DFT results

formula; space group; method; magnetic ions' share of the states at the poorer edge of the gap by DMFT, taken as 0 if there is no gap or a wide band sets it [%]
Ca₂La₄Ni₃N₆; I4/mmm; PBEsol+DMFT at 600 K with a fixed double counting; 0.00
tetragonal Fe₃B; I4̄; PBEsol+DMFT at 600 K with a fixed double counting; 0.00